Simulation summary

At the r2SCAN meta-GGA level, Ga2Al4O9 (C2/m, No. 12) shows a cell volume of 580.8 Å³ and a number of atoms in the cell of 60. According to HSEsol, Ni2Si (Pnma) has a unit cell volume of 124.9 Å³ and a number of formula units Z of 4. At the r2SCAN meta-GGA level, BaAgCu2 (R-3m) shows a volume of the conventional unit cell (hexagonal axes, 12 atoms) of 281.5 Å³. At the PET-OMAD-S (machine-learned potential) level, LaScPd2Ga2 (P-3m1) shows a unit cell volume (6 atoms) of 117.0 Å³ and a volume per atom of 19.51 Å³. According to PET-OMAD-S (machine-learned potential), InAl2P2As (I-4m2) has a volume of the conventional unit cell of 273.6 Å³ and a number of atoms in the cell of 12. At the PET-OMat-S (machine-learned potential) level, Sr2Ni4Mg3Zn3 (Cmmm) shows a unit cell volume of 446.3 Å³, a number of formula units Z of 2 and a volume per atom of 18.60 Å³. According to DFT (PBE), RbNaH2O2 (Pm, No. 6) has a unit cell volume of 104.0 Å³ and a number of formula units Z of 1. At the r2SCAN meta-GGA level, BaInGa2Ge (Imm2) shows a unit-cell volume (Z = 2) of 246.7 Å³.